First-principles data

[rVV10] monoclinic Hf4ZrSe8Te2 in Cm, freestanding sheet, number of layers: 1: formation energy = -1.07 eV/atom
[rVV10] trigonal ScBiH2ClI3 in P3m1: formation energy = -0.86 eV/atom
[r2SCAN meta-GGA] spinel AgIn5S8: largest longitudinal e = 0.16 C/m², largest longitudinal d = 2.3 pC/N, largest shear d = 4.0 pC/N, size of hydrostatic d = 0.0 pC/N, largest longitudinal g = 19.7 mV m/N, largest thickness coupling k2 = 0.2 %
[r2SCAN meta-GGA] ZrNiSi in P21/m: mean interband ε2 from 800 to 2500 nm = 28